Computed values

formula & symmetry & method & remark & net moment [μB/formula unit] \\
\hline
CsFe$_{2}$As$_{2}$ (cesium iron arsenide) & I4/mmm & PBE & - & 0.00 \\
ZnCrP2S6 & P21 & r2SCAN+rVV10 & - & 0.00 \\
Ge$_{2}$Sb$_{4}$Se$_{3}$ & P-3m1 & r2SCAN+D4 & - & 0.00 \\
intermetallic Fe$_{3}$Zn & Fm-3m & OFR2 & - & 7.23 \\
intermetallic NiCuAl$_{3}$ & P3m1 & r²SCAN & - & 0.00 \\
intermetallic VMo$_{2}$Re & Immm & r²SCAN & - & 0.00 \\
spinel Li$_{2}$MoO$_{4}$ & - & PBEsol & - & 0.00 \\
Os$_{2}$VGe (osmium vanadium germanide) & Fm-3m & r2SCAN+rVV10 & - & 1.01 \\
K$_{4}$Ba$_{3}$Bi$_{7}$O$_{21}$ (potassium barium bismuth oxide) & R-3m & r2SCAN+rVV10 & - & 0.00 \\
intermetallic MnCoPd$_{2}$Ni$_{2}$ & P2/m & HSE06 & another spin order may be lower & 9.12 \\
Sr2GdAu2 & Pnnm & PBE+U & - & 0.00 \\
InAlP$_{2}$ (indium aluminum phosphide) & I-42d & r²SCAN & - & 0.00 \\
Cu2CdSnO4 & P4mm & rVV10 & doubtful & 0.31 \\
CoCdS2 & R-3m, #166 & r2SCAN+rVV10 & the magnetic order is undecided & 0.00 \\
FeMnBO4 & Pnma, #62 & PBE+U & - & 0.00 \\
FrFe2S3 & Cmcm & r2SCAN+rVV10 & - & 0.00 \\
ErYO6Se & P21/c, #14 & r2SCAN+rVV10 & 4f moments left out & 0.00 \\
LaYCr2O6 & R3 & RPBE & - & 0.00 \\
intermetallic ZrCoPd$_{2}$ & P3m1 & r²SCAN & the magnetic order is undecided & 0.91 \\
CuFeCl$_{6}$ (copper iron chloride) & P2/m & r2SCAN+rVV10 & - & 7.00 \\
orthorhombic Ruddlesden–Popper La$_{4}$Ni$_{3}$O$_{10}$ & Cmce & PBE0 & - & 4.00 \\
Be2AgC & P-3m1, #164 & r²SCAN & - & 0.00 \\
UCoAs$_{2}$ (uranium cobalt arsenide) & P4/nmm & r²SCAN & the magnetic order is undecided & 0.58 \\
Bi$_{2}$Ti$_{2}$Cr$_{2}$O$_{11}$ (bismuth titanium chromium oxide) & C2/m & PBE+U & another spin order may be lower & 3.99 \\
IrOsTa2Si2 & Pmc21, #26 & r²SCAN & - & 0.00 \\
Tl$_{2}$CdFeF$_{6}$ (thallium cadmium iron fluoride) & Immm & r2SCAN+U & - & 0.00 \\
Li$_{4}$V$_{3}$Mo$_{5}$N$_{12}$ (lithium vanadium molybdenum nitride) & P321 & r²SCAN & the magnetic order is undecided & 1.38 \\
CsPtUSe$_{3}$ (cesium platinum uranium selenide) & Cmcm & r2SCAN+rVV10 & - & 0.00 \\
MnCu5Sb & P4/mmm & LDA & another spin order may be lower & 3.79 \\
Er$_{2}$TiS$_{5}$ (erbium titanium sulfide) & P2$_{1}$/m & r2SCAN+rVV10 & 4f moments left out & 0.00 \\
Li2AuAlAs2 & Pna21 & HSE06 & - & 0.00 \\
intermetallic PrPtSn & P-62m & r²SCAN & 4f moments left out & 0.00 \\